DFT results

According to r2SCAN+U, NaV2F6 (space group P312) has a unit-cell volume of 116.5 Å³, a number of formula units Z of 1 and a volume per atom of 12.95 Å³.
According to r2SCAN+rVV10, Ba6PdIn (space group C2/m, no. 12) has a unit-cell volume (16 atoms) of 855.7 Å³.
According to PBEsol, SnGe2O3 (space group P4/mmm, no. 123) has a unit-cell volume (Z = 2) of 158.8 Å³ and a volume per atom of 13.24 Å³.
At the r2SCAN level, LuP3O9 (space group Cc) shows a unit-cell volume (Z = 4) of 742.0 Å³.
According to r2SCAN, BaLaMg4Cu18 (space group P-6m2, no. 187) has a unit-cell volume (24 atoms) of 359.0 Å³.
At the PBEsol level, NbSiCSn (space group P3m1, no. 156) shows a unit-cell volume (8 atoms) of 147.9 Å³.
At the PBEsol level, NbP (niobium phosphide) (space group I4_1md, no. 109) shows a unit-cell volume (Z = 4) of 124.4 Å³ and a volume per atom of 15.55 Å³.
According to PBE, TaNb2C3 (space group Cm, no. 8) has a unit-cell volume of 140.0 Å³ and a number of formula units Z of 2.